PBEsol+DMFT gives Ga₄NiFe₂Y [No. 166] an electronic heat capacity coefficient γ of 36.552 mJ/(mol K²). r2SCAN gives Au₄BaGe₁₂ [No. 204] an energy above hull of 58 meV/atom, a cohesive energy of 3.78 eV/atom, a states at Fermi level of 0.24 per eV per atom, an unenhanced Sommerfeld coefficient of 9.5 mJ/(mol K²), a density of 8.61 g/cm³ and a formation energy with spin-orbit coupling of -0.138 eV/atom. PBEsol+DMFT gives Co₂LiSbSe₄ [No. 121] (-0.5% biaxial strain in the (001) plane) an electronic heat capacity coefficient γ of 40.344 mJ/(mol K²). PBEsol+DMFT gives WMo2TaO8 [P2/m] an electronic heat capacity coefficient γ of 22.54 mJ/(mol K²). PET-OMAD-S (machine-learned potential) predicts that Al₂RhTi [No. 187] has an entropy at 298.15 K of 106.20 J/(mol K). r2SCAN gives RuThAsN [No. 129] an energy above hull of 0.0 meV/atom, a cohesive energy of 6.32 eV/atom, a states at Fermi level of 0.25 per eV per atom, an unenhanced Sommerfeld coefficient of 2.32 mJ/(mol K²), a density of 9.74 g/cm³ and a formation energy with spin-orbit coupling of -1.342 eV/atom. r2SCAN+rVV10 gives CuNiCa₂ [No. 160] an energy above hull of 29 meV/atom, a cohesive energy of 3.43 eV/atom, a states at Fermi level of 0.68 per eV per atom, an unenhanced Sommerfeld coefficient of 6.36 mJ/(mol K²) and a density of 3.33 g/cm³. r2SCAN+U predicts that MgNiO2 [P4/mmm] has an isochoric heat capacity (50 K) of 3.6 J/(mol K), an isochoric heat capacity (100 K) of 22.0 J/(mol K), an isochoric heat capacity (200 K) of 58.4 J/(mol K), an isochoric heat capacity (298 K) of 76.8 J/(mol K), an isochoric heat capacity (600 K) of 93.2 J/(mol K) and an isochoric heat capacity (1000 K) of 97.2 J/(mol K). PBEsol+DMFT predicts that AgNi2InSb [P3m1] has an electronic heat capacity coefficient γ of 5.195 mJ/(mol K²). PBEsol+DMFT predicts that Ta3NbW2Ag2 [Pmm2] has an electronic heat capacity coefficient γ of 19.280 mJ/(mol K²). r2SCAN predicts that Ru₈Y₃B₆ [No. 69] has an energy above hull of 11 meV/atom, a cohesive energy of 6.41 eV/atom, a states at Fermi level of 0.63 per eV per atom, an unenhanced Sommerfeld coefficient of 25.3 mJ/(mol K²) and a density of 8.32 g/cm³. r2SCAN predicts that Ti2CSe [P63/mmc] has an energy above hull of 0.0 meV/atom, a cohesive energy of 6.10 eV/atom, a states at Fermi level of 0.28 per eV per atom, an unenhanced Sommerfeld coefficient of 2.60 mJ/(mol K²) and a density of 5.78 g/cm³.